When NiAu4 [Im-3m] is calculated with DFT-PBEsol, the volume of the unit cell is 184.0 Å³ and the number of atoms in the cell is 10.
We ran DFT-PBE on rock-salt KCl [#225] and found that its unit-cell volume is 256.3 Å³ and its number of formula units Z is 4.
When CsCl-type AuLi [Pm-3m] is calculated with PBE+D4, the conventional cell volume is 28.84 Å³, the number of formula units Z is 1 and the volume per atom is 14.42 Å³.
We ran r2SCAN+rVV10 on YBiTe [#129] and found that its unit cell volume (6 atoms) is 177.2 Å³.
We ran r2SCAN+U+rVV10 on Ra4CrO5 [#63] and found that its cell volume V is 841.2 Å³ and its number of formula units Z is 4.
When Na2SnGeCl6 [#146] is calculated with PET-MAD-S 1.6 (machine-learned potential), the conventional cell volume (hexagonal axes) is 913.4 Å³ and the number of formula units Z is 3.
We ran PET-OMat-S (machine-learned potential) on MnNi3Al2 [P4/mmm] and found that its volume of the unit cell is 72.53 Å³ and its number of formula units Z is 1.
When GeSi3O8 [#143] is calculated with DFT (r2SCAN), the cell volume V is 192.9 Å³, the number of formula units Z is 1 and the volume per atom is 16.07 Å³.
When W2MoGeC4 [#156] is calculated with DFT-PBEsol, the unit-cell volume is 99.23 Å³, the number of atoms in the cell is 8 and the volume per atom is 12.40 Å³.
We ran DFT-PBEsol on Sc5As4Te [#194] and found that its cell volume (20 atoms) is 413.2 Å³.
When Co2Au3 [#166] is calculated with DFT-PBE, the cell volume V (hexagonal axes) is 232.6 Å³ and the number of atoms in the cell is 15.
We ran r2SCAN+D3(BJ) on CuAu-ordered GaAs0.5P0.5 and found that its unit cell volume is 85.59 Å³, its number of atoms in the cell is 4 and its volume per atom is 21.40 Å³.